DFT results

Compound & Symmetry & Theory & Splitting between the top valence band and the next same-spin band [eV] \\
\hline
MgNi2(PO4)2 & C2/c, #15 & r2SCAN+U & 0.00 \\